With DFT (r2SCAN), we obtain for praseodymium arsenate (PrAsO₄) (space group I4₁/amd, tetragonal) a lattice thermal conductivity in its best direction at 300 K by the Boltzmann equation in r2SCAN of 14.35 W/(m K).